Calculated properties

[r2SCAN+rVV10] defect chalcopyrite mercury selenogallate: calculated minimum direct energy gap = 1.41 eV [experiment: smallest direct gap = 1.95 eV (thiogallate, 300 K, optical)]
[r2SCAN] Al2S3 (aluminium sulphide) (Cc), T = 300 K: median free path of the heat carriers = 80 nm, median group velocity of heat-carrying phonons = 2.9 km/s, τ_median of heat-conducting phonons = 24 ps
[r2SCAN] LaRh5As2 (Immm): bulk modulus = 177 GPa
[r2SCAN] Mo2Ru4CuAl (R-3m): calculated band gap = 0.00 eV
[r2SCAN+rVV10] MnGe2Se4 (R-3m), T = 300 K: median velocity of phonons carrying heat along the worst-conducting direction = 1.3 km/s, median lifetime of phonons carrying heat along the worst-conducting direction = 30 ps
[r2SCAN] SrNiGa3 (I4mm): G = 37.1 GPa, Young's modulus (Y) = 94.9 GPa, negative ratio of transverse to axial strain = 0.28, crystallographic density Dx = 6.17 g/cc, bulk modulus = 71.2 GPa, elastic anisotropy index Aᵁ = 0.39
[r2SCAN] Rh4ZnSi2 (P4/mmm): G = 99.3 GPa, Young's modulus (Y) = 260 GPa, negative ratio of transverse to axial strain = 0.31, crystallographic density Dx = 9.37 g/cc, bulk modulus = 229 GPa, elastic anisotropy index Aᵁ = 0.26
[r2SCAN] fluorite-type nickel disilicide, (110) in-plane biaxial strain of +2.25%, no out-of-plane cell relaxation: lowest optical phonon frequency at Γ (imaginary shown as negative) = 279.5 cm-1
[r2SCAN+rVV10] Ga2SnSe4 (Cccm), (011) surface, ending in 2 Se over Ga, from the bulk band edges: valence band maximum below the vacuum level = 5.93 eV
[HSE06+SOC] double perovskite Sr2ScSbO6 (P21/c), p-type carriers: absolute Seebeck coefficient S(T = 900 K) at doping level N = 1e+18 cm⁻³ = 852 μV/K, absolute Seebeck coefficient S(T = 900 K) at doping level N = 1e+19 cm⁻³ = 654 μV/K, absolute Seebeck coefficient S(T = 900 K) at doping level N = 1e+20 cm⁻³ = 456 μV/K, absolute Seebeck coefficient S(T = 900 K) at doping level N = 1e+21 cm⁻³ = 259 μV/K
[r2SCAN] Zr3Pd2PtAl3 (P-62m): elastic modulus c11 = 239 GPa, elastic modulus c12 = 91.7 GPa, elastic modulus c13 = 131 GPa, elastic modulus c33 = 185 GPa, elastic modulus c44 = 84.5 GPa
[r2SCAN+U] Sr2NiPaO6 (C2/m): effective mass of electrons along the crystallographic b axis = 0.37 m0, electron effective mass me* along the c direction = 0.64 m0
[r2SCAN] LaMgAg4In2 (R-3m): L* value = 78, CIELAB a* = 4, b* coordinate in CIELAB colour space = 2, chroma C* = 4
[HSE06] C24H26Cd2N4O10 (P-1): calculated minimum direct energy gap = 4.60 eV, calculated band gap with SOC = 4.57 eV
[rVV10] C4H4As8 (P21/c): cell volume per atom = 18.5 A^3/atom
[HSEsol] SnNbO4 (Cm): calculated band gap = 1.92 eV